DFT results

Task: estimate the r2SCAN result for yttrium disulfide (YS$_{2}$) (C2/m, monoclinic).
Answer: linear strain along a (%) per 1% increase in volume 0.18, per cent change in b-axis length for a unit-cell volume change of 1 per cent 0.48 and % change in c per 1% change in cell volume 0.33

Task: estimate the r2SCAN result for MnRhGe (P-62m).
Answer: linear strain along a (%) per 1% increase in volume 0.27 and % change in c per 1% change in cell volume 0.47

Task: estimate the r2SCAN+U result for CaNi(SO4)2 (C2/m).
Answer: linear strain along a (%) per 1% increase in volume 0.52, per cent change in b-axis length for a unit-cell volume change of 1 per cent 0.11 and % change in c per 1% change in cell volume 0.36

Task: estimate the r2SCAN result for YGe (Pnma).
Answer: linear strain along a (%) per 1% increase in volume 0.30, per cent change in b-axis length for a unit-cell volume change of 1 per cent 0.36 and % change in c per 1% change in cell volume 0.34

Task: estimate the r2SCAN result for Au$_{3}$Sc (Pmmn, orthorhombic).
Answer: linear strain along a (%) per 1% increase in volume 0.31, per cent change in b-axis length for a unit-cell volume change of 1 per cent 0.49 and % change in c per 1% change in cell volume 0.21

Q: What does r2SCAN+rVV10 give for molybdenite (molybdenum disulfide) (P6$_{3}$/mmc, hexagonal)?
A: The linear strain along a (%) per 1% increase in volume is 0.11 and the % change in c per 1% change in cell volume is 0.78.

Q: What does r2SCAN give for SSe$_{3}$Zn$_{4}$ (R3m, rhombohedral)?
A: The linear strain along a (%) per 1% increase in volume is 0.34 and the % change in c per 1% change in cell volume is 0.32.

Task: estimate the r2SCAN result for GeHfS (P4/nmm, tetragonal).
Answer: linear strain along a (%) per 1% increase in volume 0.33 and % change in c per 1% change in cell volume 0.33